Crystal & Symmetry & Case & Functional & Density of states N(E) averaged over approximately EF ± 0.4 eV [states/eV per atom] \\
\hline
TaNb2Mo2W6 & Cm & - & r2SCAN meta-GGA & 0.425 \\
Hf6NiSe2 & P31m & neutral Hf vacancy defect (11-fold site), 27-site supercell & r2SCAN+rVV10 & 0.603 \\